DFT results

crystal; space group; theory; remark; magnetic moment [μB per formula unit]
C2Sc2V; P-3m1; r²SCAN; -; 0.00
RhZn; Pm-3m; r²SCAN; -; 0.00
Co6NiSi3Ti2; P-3m1; r²SCAN; -; 7.64
Eu(OH)Br; C2/m; r²SCAN; -; 7.0
C14H12MnN2O6; P21/c; r2SCAN+rVV10; -; 0.00
Ba2Ir2S5; P3; r²SCAN; -; 0.10
Cu2ZnSnSe2S2; Pmn21; r²SCAN; -; 0.00
tetragonal LiMnO2; I41/amd; r2SCAN+U; -; 0.00
BeBr4Zn; I-4; r²SCAN; -; 0.00
Ge2SSe; P21/m; r²SCAN; -; 0.00
MoMn2Al5; I4/mmm; SCAN+rVV10; another spin order may be lower; 5.03
CrHf; P-6m2; PBEsol; another spin order may be lower; 2.07
CaF7NaNi2; Imma; r2SCAN+U; -; 0.00
BiGaO6Te; P-31c; PBE; -; 0.00
GePrTi; P4/nmm; r²SCAN; 4f moments left out; 0.00
Si40V17; P1; r²SCAN; the magnetic order is undecided; 1.55